Simulation summary

formula  theory  interface energy [J/m²]
TiSe on GaAs(001)  r2SCAN meta-GGA  1.00
ZnO (0001) covered by Ru₂Si  r2SCAN meta-GGA  1.48
β-Ga₂O₃ (001) covered by Re  r2SCAN meta-GGA  2.46
N-terminated diamond (100) covered by Cd  r2SCAN meta-GGA  3.72
Si (111) covered by VH₂  r2SCAN meta-GGA  0.93
Cd₂SeTe (001) covered by V  r2SCAN meta-GGA  0.167
Ge (100) covered by PdCu₃  r2SCAN meta-GGA  0.50
AlGaN₂ (101̄0) covered by Be  r2SCAN meta-GGA  -0.45
AlAs (110) covered by Au₂Ga  r2SCAN meta-GGA  0.46
GaAs (110) covered by PdSi  r2SCAN meta-GGA  0.85
GaP (100) covered by Sb  r2SCAN meta-GGA  0.756
AlSb (001) covered by SrGe  r2SCAN meta-GGA  -0.26
TiH2 on ZnO(000-1)  r2SCAN meta-GGA  -2.00
InP (100) covered by ScSn₂  r2SCAN meta-GGA  0.01
AlGaN₂ (0001) covered by CuZn  r2SCAN meta-GGA  1.60
Ge (100) covered by Cr₃Ga  r2SCAN meta-GGA  1.80
β-Ga₂O₃ (001) covered by YGa  r2SCAN meta-GGA  -2.61
CdSe (0001) covered by Hf  r2SCAN meta-GGA  -0.76
BeTe (110) covered by Nb₂AlC  r2SCAN meta-GGA  0.83
Si (100) covered by MoSi₂, with interfacial Ca  r2SCAN meta-GGA  1.46
6H-SiC (0001) covered by Zr₃Ir  r2SCAN meta-GGA  0.58
TiSb2 on AlN(0001)  r2SCAN meta-GGA  2.01
AlGaSb₂ (110) covered by Na  r2SCAN meta-GGA  -1.01
AlGaN₂ (0001̄) covered by RhIn  r2SCAN meta-GGA  2.43
F-terminated diamond (110) covered by Nb₃Au  r2SCAN meta-GGA  -2.30
Si (100) covered by Nb₅Si₃, with interfacial Mg  r2SCAN meta-GGA  1.43
O-terminated diamond (111) covered by NbAu₂  r2SCAN meta-GGA  -4.00
c-BN (110) covered by CaSi  r2SCAN meta-GGA  3.04
Lu3Si5 on InAlAs2(110)  r2SCAN meta-GGA  0.0240
Si (111) covered by Y₃Si₅, with interfacial Pd  r2SCAN meta-GGA  -0.10
ScAs on GaAs(001)  r2SCAN meta-GGA  0.91
AlN (0001̄) covered by La₂Ni₃  r2SCAN meta-GGA  1.30